Calculated properties

CdGaSbTe (#160) / r2SCAN+rVV10 / K/G: 2.12 / longitudinal sound velocity v_L: 3.70 km s⁻¹ / transverse speed of sound: 1.99 km s⁻¹ / average sound velocity: 2.22 km s⁻¹ / T_D: 210 K / theoretical minimum κ_L: 0.43 W/mK
B3NaNiO7 (#67) / r2SCAN+U / mass density: 3.75 g cm⁻³ / decomposition energy (negative if stable): 80 meV/atom
SrCaSi (001) (Pnma) with a PrHg (111) (Pm-3m) overlayer / r2SCAN+rVV10 / shortest film–substrate distance: 2.74 Å / interface dipole barrier: 1.37 eV
intermetallic TiCoZn (#63) / DFT (r2SCAN) / min. optical phonon freq. at Γ (imag. as negative): 110.2 cm^-1
cerium vanadium nitride (CeVN2) (#59) / DFT (r2SCAN) / shear modulus G: 118 GPa / E: 296 GPa
intermetallic Mg3Cu3In (#166) / DFT (r2SCAN) / electron-phonon resistivity at 300 K: 8 uOhm cm
CsAs2Se3 (Pnma) / r2SCAN+rVV10 / avg. Bader charge (Cs): 0.81 e / avg. Bader charge (As): 0.43 e / avg. Bader charge (Se): -0.56 e
intermetallic MgZr2Pt (#99) / DFT (r2SCAN) / avg. Bader charge (Mg): 1.35 e / avg. Bader charge (Zr): 0.44 e / avg. Bader charge (Pt): -2.24 e
intermetallic TaMnNiPt (#47) / DFT (r2SCAN) / abs(C_Q) for Mn: 16.0 MHz / highest pure quadrupole resonance frequency of manganese: 4.30 MHz / electric field gradient V_zz at Ni: 1.45 ×10²¹ V/m² / abs(C_Q) for Ni: 5.69 MHz / highest pure quadrupole resonance frequency of nickel: 2.85 MHz
intermetallic MnIr2Zn (#225) / DFT (r2SCAN) / d(log moment)/d(log volume): 0.77 / bulk modulus (K): 231 GPa
C3OTi4 (#166) / DFT (r2SCAN) / shear modulus G: 163 GPa / E: 400 GPa
EuPd3Al2 (P6/mmm) / DFT (r2SCAN) / V/N: 18 Å³ per atom
YCuAg (C2/m) / DFT (r2SCAN) / energy width ΔE of the hyperbolic window: 0.00 eV / mean ε2 over 800–2500 nm (interband only, no Drude term): 38
a-Ga2O3, point defect H_{i} / hybrid DFT (HSE06) (remark: this method missed its lab check; a learned potential made the glass) / σ[ε_vert(-1→0) − E_VBM] over sites: 0.38 eV
intermetallic NbRhNi (#107) / OFR2 / electronic DOS in a window of about ±0.2 eV centered on the Fermi energy: 0.511 states/eV per atom / avg. Fermi velocity v_F: 3.584 10⁵ m/s
intermetallic BaRh3Sn2 (#191) / SevenNet-0 (machine-learned potential) / V/N: 22 Å³ per atom